Formula	Symmetry	Theory	Remark	Result
Fe9Co2Cu	P4/mmm	DFT (r2SCAN)	-	volume of the unit cell 139.7 Å³; number of formula units Z 1; volume per atom 11.64 Å³
BaTaNbO6	P6_3	DFT (PBEsol)	-	volume of the unit cell (18 atoms) 276.5 Å³
InGaAlSb3	Imm2	r2SCAN+rVV10	-	volume of the unit cell (12 atoms) 368.0 Å³
InGa3Sb2As2	R3m	PET-OMat-S (machine-learned potential)	-	volume of the unit cell (hexagonal axes) 681.4 Å³; number of atoms in the cell 24; volume per atom 28.39 Å³
Y3Bi5O12	I2_13	r2SCAN+U	-	volume of the unit cell 1322 Å³; number of formula units Z 4
LuMgCrS4	Imma	DFT (r2SCAN)	-	volume of the unit cell (Z = 4) 591.1 Å³
Cu2ZnGeS2Se2	Fmm2	DFT (PBEsol)	-	volume of the unit cell (Z = 4) 631.0 Å³
Ge2BiSbSe5	Cm	HISS	-	volume of the unit cell (Z = 2) 496.8 Å³; volume per atom 27.60 Å³
TaRu2In	Fm-3m	r2SCAN+rVV10	-	volume of the unit cell 251.3 Å³; number of atoms in the cell 16; volume per atom 15.71 Å³
In2Ga3BAl2P8	Pm	PET-MAD-S 1.6 (machine-learned potential)	-	volume of the unit cell (16 atoms) 325.7 Å³
KAgTe	P6_3/mmc	DFT (r2SCAN)	-	volume of the unit cell 190.4 Å³; number of atoms in the cell 6; volume per atom 31.74 Å³
GaSi3C3N	Pm	DFT (PBEsol)	-	volume of the unit cell (8 atoms) 84.16 Å³
PbSnH8	Amm2	DFT-LDA	doubtful: it relaxed to a cell whose proportions differ from the given one's by over 8%	volume of the unit cell 205.0 Å³; number of atoms in the cell 20
Ta2VC3	I4/mmm	PET-OMat-S (machine-learned potential)	-	volume of the unit cell 127.7 Å³; number of formula units Z 2; volume per atom 10.64 Å³
magnesium chromate	Cmcm	DFT (PBE)	-	volume of the unit cell 305.9 Å³; number of atoms in the cell 24
Sn6GePb9	R3m	RPBE	-	volume of the unit cell (hexagonal axes) 2018 Å³; number of formula units Z 3
TaNbAsP	Pc	HISS	-	volume of the unit cell 130.1 Å³; number of formula units Z 2
AlGaAsN	I2_12_12_1	PET-OMat-S (machine-learned potential)	-	volume of the unit cell 260.8 Å³; number of formula units Z 4; volume per atom 16.30 Å³
NiSnF6	R-3	r2SCAN+rVV10	-	volume of the unit cell (hexagonal axes, Z = 3) 296.2 Å³
CaMgPb	Pnma	DFT (r2SCAN)	-	volume of the unit cell (12 atoms) 333.0 Å³
Ba2Cd2Au4ZnAg	C222	DFT (PBEsol)	-	volume of the unit cell 474.9 Å³; number of formula units Z 2
Sr3PbO4	Pm-3m	DFT (r2SCAN)	-	volume of the unit cell 138.4 Å³; number of atoms in the cell 8
akimotoite (MgSiO3)	R-3	SevenNet-l3i5+D3(BJ) (machine-learned potential)	-	volume of the unit cell (hexagonal axes, Z = 6) 265.8 Å³
La2CuZrO6	P2_1/m	DFT (r2SCAN)	-	volume of the unit cell 531.2 Å³; number of formula units Z 4
Na4Li2PSb	Amm2	PET-OMat-S (machine-learned potential)	-	volume of the unit cell (16 atoms) 389.3 Å³
silver bismuth selenide	Fd-3m	DFT (r2SCAN)	-	volume of the unit cell 1594 Å³; number of formula units Z 16
ScPdLiAl	I-4m2	BEEF-vdW	-	volume of the unit cell (Z = 2) 130.5 Å³
β-lead(II) oxide	Pbcm	r2SCAN+D3(BJ)	-	volume of the unit cell (Z = 4) 155.1 Å³
indium antimonide	-	DFT (PBEsol)	-	volume of the unit cell 277.4 Å³; number of formula units Z 4; volume per atom 34.68 Å³
Ta2W3Ge2Si8	I4/mmm	r2SCAN+rVV10	-	volume of the unit cell (Z = 2) 421.5 Å³
Ge3S2SeTe3	R3	r2SCAN+rVV10	-	volume of the unit cell (hexagonal axes) 684.4 Å³; number of atoms in the cell 27
Lu3O	P6_3/mcm	DFT (r2SCAN)	-	volume of the unit cell 171.8 Å³; number of formula units Z 2; volume per atom 21.48 Å³